ordered Ga<sub>0.5</sub>Al<sub>0.5</sub>BN<sub>2</sub> [Amm2]
functional: PBEsol+D3
harmonic average of the effective mass of holes over crystal directions: 0.612 m₀

ordered HfS<sub>1.4</sub>Se<sub>0.6</sub> [Cm]
functional: r2SCAN+D3(BJ)
harmonic average of the effective mass of holes over crystal directions: 0.463 m₀

ordered Hf<sub>0.25</sub>Zr<sub>0.75</sub>S<sub>2</sub> [Pm]
functional: LDA
harmonic average of the effective mass of holes over crystal directions: 0.760 m₀

Ga3 S4 Te4 Tl1 [P1]
functional: PBEsol
harmonic average of the effective mass of holes over crystal directions: 0.698 m₀